First-principles data

HfNi<sub>2</sub>Zn in P6<sub>3</sub>/mmc by r2SCAN -> plasma energy ħω_p 4.75 eV, Fermi velocity v<sub>F</sub> (rms) 4.70 ×10⁵ m/s, ρ<sub>0</sub> × λ 10.8 ×10⁻¹⁶ Ω m², plasma frequency along the direction where it is lowest 4.48 eV, largest principal value of ω<sub>p</sub> 4.87 eV, resistivity × MFP along the best axis 10.2 ×10⁻¹⁶ Ω m²
YScPdAu in Amm2 by r2SCAN -> plasma energy ħω_p 3.89 eV, Fermi velocity v<sub>F</sub> (rms) 4.51 ×10⁵ m/s, ρ<sub>0</sub> × λ 15.9 ×10⁻¹⁶ Ω m², plasma frequency along the direction where it is lowest 3.16 eV, largest principal value of ω<sub>p</sub> 4.31 eV, resistivity × MFP along the best axis 13.2 ×10⁻¹⁶ Ω m²
Ba<sub>2</sub>PtSi in R3m by r²SCAN+rVV10 -> plasma energy ħω_p 2.77 eV, Fermi velocity v<sub>F</sub> (rms) 3.68 ×10⁵ m/s, ρ<sub>0</sub> × λ 29.7 ×10⁻¹⁶ Ω m², plasma frequency along the direction where it is lowest 1.68 eV, largest principal value of ω<sub>p</sub> 3.18 eV, resistivity × MFP along the best axis 23.5 ×10⁻¹⁶ Ω m²
Mg<sub>2</sub>TaPt<sub>9</sub> in P4/mmm by r2SCAN -> plasma energy ħω_p 4.12 eV, Fermi velocity v<sub>F</sub> (rms) 3.63 ×10⁵ m/s, ρ<sub>0</sub> × λ 11.8 ×10⁻¹⁶ Ω m², plasma frequency along the direction where it is lowest 3.67 eV, largest principal value of ω<sub>p</sub> 4.33 eV, resistivity × MFP along the best axis 10.5 ×10⁻¹⁶ Ω m²